1. Y-Ga-Al compound YGaAl₂ (No. 123): DFT-HSE06 unit cell volume (4 atoms) 76.34 Å³, volume per atom 19.08 Å³